Calculated properties

Task: estimate the PBE result for Ba2 Bi1 In1 S5 [#36].
Answer: volume of the unit cell (36 atoms) 1013 Å³

Q: What does PBE give for Ge3 Ni1 Tm4 [#8]?
A: The unit cell volume (Z = 2) is 344.6 Å³.

Q: What does r2SCAN+D3(BJ) give for CuCl3 [C2/m]?
A: The unit cell volume (16 atoms) is 346.4 Å³.

Task: estimate the PBEsol result for In2AuCl3 [P-3m1].
Answer: unit cell volume 157.0 Å³, number of atoms in the cell 6 and volume per atom 26.16 Å³

Task: estimate the r2SCAN result for C1 Ga1 Gd3 [#221].
Answer: volume of the conventional unit cell 118.1 Å³, number of atoms in the cell 5 and volume per atom 23.63 Å³

Q: What does PBE give for Hf1 O6 Sr2 Ti1 [#25]?
A: The unit cell volume is 133.8 Å³ and the number of atoms in the cell is 10.

Q: What does r2SCAN give for Cu1 Hg2 Mg2 S8 Zn3 [#6]?
A: The conventional cell volume is 344.0 Å³, the number of atoms in the cell is 16 and the volume per atom is 21.50 Å³.

Q: What does r2SCAN give for zincblende MgS?
A: The unit cell volume (Z = 4) is 181.5 Å³ and the volume per atom is 22.69 Å³.

Q: What does r2SCAN give for Au1 Ga1 Y1 Zn2 [#119]?
A: The unit cell volume (Z = 2) is 185.5 Å³.

Q: What does LDA give for Ba1 H1 Li1 Se1 [#129]?
A: The cell volume V (Z = 2) is 170.8 Å³ and the volume per atom is 21.35 Å³.

Q: What does PBEsol give for Cu1 Mg6 Sb1 [#38]?
A: The cell volume (16 atoms) is 335.9 Å³.

Task: estimate the MACE-MPA-0 (machine-learned potential) result for YSi2 [Cmcm].
Answer: volume of the unit cell (Z = 4) 237.6 Å³ and volume per atom 19.80 Å³

Task: estimate the MACE-MPA-0 (machine-learned potential) result for RuPd5 [C2/m].
Answer: volume of the conventional unit cell 180.8 Å³ and number of atoms in the cell 12

Q: What does PET-OMAD-S (machine-learned potential) give for Ga1 P1 S2 Se2 [#1]?
A: The cell volume V (Z = 1) is 142.8 Å³ and the volume per atom is 23.79 Å³.

Q: What does PBEsol give for PbBiSbO3S3 [P1]?
A: The unit cell volume (Z = 1) is 175.3 Å³.

Q: What does EAM (force field) give for Ti1 W1 [#38]?
A: The volume of the conventional unit cell (16 atoms) is 269.6 Å³.